{"compound": "monoclinic La₄Ga₂Sn₅", "space_group": "P2/m, #10", "method": "a learned potential, harmonic, at constant volume, without any electrons' part, on a structure that the potential relaxed and DFT didn't", "harmonic phonon heat capacity at 298 K calculated with a machine-learned potential [J/(mol K)]": 267}
{"compound": "monoclinic PbGe₇O₁₆", "space_group": "C2, #5", "method": "a learned potential, harmonic, at constant volume, without any electrons' part, on a structure that the potential relaxed and DFT didn't", "harmonic phonon heat capacity at 298 K calculated with a machine-learned potential [J/(mol K)]": 418}
{"compound": "monoclinic CuTa₂O₆", "space_group": "P2₁/c, #14", "system": "element: Cu", "method": "a learned potential, harmonic, at constant volume, without any electrons' part, on a structure that the potential relaxed and DFT didn't", "harmonic phonon heat capacity at 298 K calculated with a machine-learned potential [J/(mol K)]": 170.1}
{"compound": "monoclinic Ta₂SiO₇", "space_group": "C2, #5", "method": "PET-MAD, harmonic, at constant volume, on a structure that the potential relaxed and DFT didn't", "harmonic phonon heat capacity at 298 K calculated with a machine-learned potential [J/(mol K)]": 177}
{"compound": "CaSiP2", "space_group": "P41212", "method": "a learned potential, harmonic, at constant volume, without any electrons' part, on a structure that the potential relaxed and DFT didn't", "harmonic phonon heat capacity at 298 K calculated with a machine-learned potential [J/(mol K)]": 85.2}
{"compound": "La2MgPtSe5", "space_group": "Pnma", "method": "PET-MAD, harmonic, at constant volume, on a structure that the potential relaxed and DFT didn't", "harmonic phonon heat capacity at 298 K calculated with a machine-learned potential [J/(mol K)]": 216.0}
{"compound": "triclinic MoSi₇Se₈S₇F", "space_group": "P1, #1", "method": "a learned potential, harmonic, at constant volume, without any electrons' part, on a structure that the potential relaxed and DFT didn't", "harmonic phonon heat capacity at 298 K calculated with a machine-learned potential [J/(mol K)]": 506}
{"compound": "La6YCd", "space_group": "R32", "method": "a learned potential, harmonic, at constant volume, without any electrons' part, on a structure that the potential relaxed and DFT didn't", "harmonic phonon heat capacity at 298 K calculated with a machine-learned potential [J/(mol K)]": 197.6}